[r2SCAN] monoclinic Si6GeC3Sn2 [Cm, #8] (remark: doubtful: the cell and its end members may not have kept one structure): ΔE_mix vs. Cm Si3Ge2Sn and Cm Si3C2Sn = -85.04 meV atom⁻¹